First-principles data

Crystal  Theory  Valence band offset (BaZrO3 relative to CuAlS2) [eV]  Conduction band offset (BaZrO3 relative to CuAlS2) [eV]
BaZrO3(110) (Pm-3m)/CuAlS2(110) (I-42d) heterojunction  r²SCAN+rVV10 with HSE06 band edges  -2.27  -0.723